DFT results

compound, space group, case, method, electronic heat capacity coefficient γ [mJ/(mol K²)]
Rh2NiGe, Fm-3m, "(110) surface, 6.2 Å film", PBEsol+DMFT, 17.288
Co2CuIn2, I4/mmm, +2.4% uniaxial strain along [100], PBEsol+DMFT, 86.60
TiNiPb, Cmcm, -, PBEsol+DMFT, 10.716
Co2PtTe6, "P-31m, #162", -, PBEsol+DMFT, 12.492
Ni3Sb, Pm-3m, -, PBEsol+DMFT, 15.936
Co2NiAg3, P3m1, -, PBEsol+DMFT, 74.46
PtAlNi, P3m1, -, PBEsol+DMFT, 7.803
LaNiZnSi, "R3m, #160", -, PBEsol+DMFT, 5.404
Pt4NiCu5, C2/m, -, PBEsol+DMFT, 30.68
HfTa2Nb2, -, "(0001)-oriented slab, about 10 Å thick (on the ordered crystal's own axes)", PBEsol+DMFT, 15.950
ZnRhSi2, "P4/nmm, #129", -, PBEsol+DMFT, 2.776
GdCoPbSi2, "Aem2, #39", -, PBEsol+DMFT, 4.295